IrCaAsO6 (space group P-31c, trigonal) | HSE06 | magnitude of the largest Ir magnetic moment within atomic spheres: 0.90 Bohr magnetons | magnitude of the largest O magnetic moment within atomic spheres: 0.10 Bohr magnetons
UNaCl5 (space group C2/c, monoclinic) | HSE06 | magnitude of the largest U magnetic moment within atomic spheres: 1.86 Bohr magnetons
C5H9CuNO5 (space group P-1) | HSE06 | magnitude of the largest Cu magnetic moment within atomic spheres: 0.76 Bohr magnetons
InSr5Se6 (space group C2/m, monoclinic) | HSE06 | magnitude of the largest In magnetic moment within atomic spheres: 0.30 Bohr magnetons
K3LaF7 (space group Cm) | HSE06 | magnitude of the largest F magnetic moment within atomic spheres: 0.28 Bohr magnetons
SrFe3C4O12 (space group R3, rhombohedral) | HSE06 | magnitude of the largest Fe magnetic moment within atomic spheres: 3.47 Bohr magnetons
Cr3P4O14 (space group P21/c, monoclinic) | HSE06 | magnitude of the largest Cr magnetic moment within atomic spheres: 2.81 Bohr magnetons
CdCoPu2O8 (space group Cmmm) | HSE06 | magnitude of the largest Co magnetic moment within atomic spheres: 2.60 Bohr magnetons | magnitude of the largest Pu magnetic moment within atomic spheres: 2.02 Bohr magnetons | magnitude of the largest O magnetic moment within atomic spheres: 0.13 Bohr magnetons
Tl3WF6 (space group C2/m) | HSE06 | magnitude of the largest W magnetic moment within atomic spheres: 1.48 Bohr magnetons
VMg4N4 (space group P-1, triclinic) | HSE06 | magnitude of the largest V magnetic moment within atomic spheres: 0.67 Bohr magnetons
C-type chromium metaphosphate | HSE06 | magnitude of the largest Cr magnetic moment within atomic spheres: 2.46 Bohr magnetons
Ag6InO8(NO3) (space group Fmm2) | HSE06 | magnitude of the largest Ag magnetic moment within atomic spheres: 0.42 Bohr magnetons | magnitude of the largest O magnetic moment within atomic spheres: 0.11 Bohr magnetons
TaRb2Br6 (space group Fm-3m, cubic) | HSE06 | magnitude of the largest Ta magnetic moment within atomic spheres: 0.62 Bohr magnetons
Ti4Ni15O24 (space group P-3m1, trigonal) | HSE06 | magnitude of the largest Ni magnetic moment within atomic spheres: 1.71 Bohr magnetons | magnitude of the largest O magnetic moment within atomic spheres: 0.10 Bohr magnetons
TaTiFeO6 (space group P42nm, tetragonal) | HSE06 | magnitude of the largest Fe magnetic moment within atomic spheres: 4.07 Bohr magnetons
Mn2IBr3 (space group P-3m1, trigonal) | HSE06 | magnitude of the largest Mn magnetic moment within atomic spheres: 4.58 Bohr magnetons